DFT results

InGaTeS5 (P1, triclinic)
functional: DFT-LDA
volume of the unit cell: 198.3 Å³
number of formula units Z: 1

Zr3TaC4 (Pm-3m)
functional: PW91
unit cell volume (Z = 1): 99.65 Å³
volume per atom: 12.46 Å³

RbCdSbBr3Cl3 (P1, triclinic)
functional: r2SCAN meta-GGA
unit cell volume (9 atoms): 315.9 Å³

Mg3MnS4 (Pm-3m, cubic)
functional: r2SCAN meta-GGA
conventional cell volume: 140.2 Å³
number of atoms in the cell: 8

TiVO4 (Cmmm)
functional: PET-OMat-S (machine-learned potential)
cell volume: 126.1 Å³
number of atoms in the cell: 12

ZrTa2Zn3 (P4/mmm, tetragonal)
functional: DFT (PBEsol)
unit cell volume (6 atoms): 97.45 Å³

cubic boron monoarsenide (F-43m, cubic)
functional: rev-vdW-DF2
cell volume: 111.3 Å³
number of formula units Z: 4

LiBSe2 (R3m, rhombohedral)
functional: DFT (PBEsol)
volume of the conventional unit cell (hexagonal axes, Z = 3): 219.4 Å³
volume per atom: 18.28 Å³

GaP (P63/mmc)
functional: r2SCAN meta-GGA
volume of the unit cell: 67.64 Å³
number of atoms in the cell: 4

Ca3GaO (Pm-3m, cubic)
functional: DFT (PBEsol)
cell volume (5 atoms): 106.1 Å³

Cs2AlH5 (P4/mmm, tetragonal)
functional: r2SCAN meta-GGA
cell volume (Z = 1): 159.2 Å³

BaNbS3 (Pm-3m, cubic)
functional: r2SCAN meta-GGA
volume of the conventional unit cell: 116.0 Å³
number of formula units Z: 1

Re2O5 (P6/mmm)
functional: r2SCAN meta-GGA
cell volume V (Z = 1): 135.5 Å³

AgAuCdGeTe4 (I-4)
functional: HISS
unit cell volume (16 atoms): 504.9 Å³

MgZn4Se5 (I-4m2, tetragonal)
functional: r2SCAN meta-GGA
unit-cell volume: 468.3 Å³
number of formula units Z: 2

PbTiN2 (R-3m)
functional: DFT (PBE)
cell volume (hexagonal axes): 159.0 Å³
number of atoms in the cell: 12
volume per atom: 13.25 Å³

CAl4Cl6O (R3m, rhombohedral)
functional: rVV10
volume of the conventional unit cell (hexagonal axes): 934.9 Å³
number of formula units Z: 3

thorium(IV) carbide (P-62m, hexagonal)
functional: r2SCAN meta-GGA
unit-cell volume: 222.2 Å³
number of formula units Z: 6
volume per atom: 18.52 Å³

RuGe (Pm-3m)
functional: LAK
cell volume V (2 atoms): 28.30 Å³

Pb2SnCl6 (P2_12_12_1, orthorhombic)
functional: r²SCAN+rVV10
unit-cell volume (36 atoms): 928.1 Å³
volume per atom: 25.78 Å³

Be2SnGeP4 (I-4)
functional: HSE06 hybrid DFT
unit cell volume: 296.5 Å³
number of formula units Z: 2

HfPtSi2 (Pmc2_1, orthorhombic)
functional: DFT-LDA
remark: doubtful: it relaxed to a cell whose proportions differ from the given one's by over 8%
unit cell volume: 125.8 Å³
number of formula units Z: 2

SrCaNi3 (P3m1, trigonal)
functional: r²SCAN+rVV10
unit cell volume (Z = 1): 116.4 Å³

YScPdAg (Amm2, orthorhombic)
functional: r²SCAN+SOC
cell volume V (Z = 2): 172.0 Å³

TiAg9 (C2/m, monoclinic)
functional: r2SCAN meta-GGA
unit cell volume (Z = 2): 344.2 Å³

AuCuSn2 (P-3m1)
functional: PET-MAD-S 1.6 (machine-learned potential)
volume of the unit cell (Z = 1): 82.87 Å³
volume per atom: 20.72 Å³

RbCa2Cl5 (Immm)
functional: DFT-LDA
unit cell volume (Z = 2): 400.7 Å³
volume per atom: 25.04 Å³

MnIr3 (Pm-3m)
functional: SevenNet-0 (machine-learned potential)
unit cell volume: 55.52 Å³
number of formula units Z: 1
volume per atom: 13.88 Å³

monoclinic lithium metazirconate
functional: optB88-vdW
conventional cell volume: 244.6 Å³
number of formula units Z: 4

CrN (I4/mmm)
functional: DFT (PBE)
unit cell volume: 35.50 Å³
number of formula units Z: 2
volume per atom: 8.876 Å³

Hf2PdPtSn2 (Pm, monoclinic)
functional: r2SCAN meta-GGA
volume of the unit cell: 508.3 Å³
number of formula units Z: 4

YFeGe2 (Pnma)
functional: r2SCAN meta-GGA
unit cell volume (Z = 4): 289.3 Å³